Computed values

| compound | space group | theory | B0 [GPa] |
|---|---|---|---|
| Ti6CoSe2 | P-62m | r2SCAN meta-GGA | 147 |